According to r²SCAN+D4, Li₄AlH₃O₂ [R3̄m] has a unit cell volume (hexagonal axes, Z = 3) of 240.9 Å³.